Calculated properties

At the SevenNet-l3i5 (machine-learned potential) level, Cs₂ZrBr₅I [I4mm, tetragonal] shows a volume of the conventional unit cell (18 atoms) of 735.8 Å³.
At the PET-OMAD-S+D3(BJ) (machine-learned potential) level, Ag2TaNbO6 [R3] shows a unit-cell volume (hexagonal axes) of 352.1 Å³ and a number of formula units Z of 3.
At the MACE-MPA-0 (machine-learned potential) level, TaPt₆Ga [Cmmm, orthorhombic] shows a unit cell volume of 747.4 Å³ and a number of formula units Z of 6.
According to HSE06+D3(BJ), HfTaSe [P4/nmm, tetragonal] has a volume of the conventional unit cell of 110.8 Å³ and a number of formula units Z of 2.
According to DFT (PBE), MnNiAgGa [P4mm, tetragonal] has a conventional cell volume (4 atoms) of 56.89 Å³.
At the MACE-MPA-0 (machine-learned potential) level, Bi₂RuFeO₆ [R3̄m, rhombohedral] shows a conventional cell volume (hexagonal axes, Z = 3) of 406.5 Å³.
According to r2SCAN meta-GGA, HfCo6Ge6 [P6/mmm] has a unit cell volume of 166.8 Å³ and a number of atoms in the cell of 13.
At the r2SCAN meta-GGA level, La₂B₃N₃ [Imm2, orthorhombic] shows a unit cell volume (16 atoms) of 209.4 Å³.
According to MACE-MPA-0 (machine-learned potential), ZrTi2Pt [Ama2] has a volume of the unit cell (Z = 4) of 280.3 Å³ and a volume per atom of 17.52 Å³.
At the r2SCAN meta-GGA level, CdZn₃S₂Te₂ [R3m, rhombohedral] shows a cell volume (hexagonal axes) of 607.7 Å³ and a number of atoms in the cell of 24.
At the r2SCAN+rVV10 level, Sr₂SiP₄ [I4̄2d, tetragonal] shows a conventional cell volume of 661.6 Å³ and a number of atoms in the cell of 28.
At the MACE-MPA-0 (machine-learned potential) level, TlScZr₂O₆ [Amm2, orthorhombic] shows a cell volume of 420.1 Å³, a number of atoms in the cell of 20 and a volume per atom of 21.00 Å³.
According to vdW-DF-cx, TaTiN2 [P-6m2] has a cell volume V of 40.80 Å³ and a number of atoms in the cell of 4.
At the DFT (PBE) level, GaAl2BP4 [Cm] shows a unit cell volume of 584.5 Å³ and a number of formula units Z of 4.
According to r2SCAN+rVV10, CuSe3Br [Pmna] has a volume of the unit cell of 497.6 Å³ and a number of atoms in the cell of 20.
At the r2SCAN meta-GGA level, Rb₂Se₂O₇ [C2/c, monoclinic] shows a cell volume of 800.4 Å³ and a number of atoms in the cell of 44.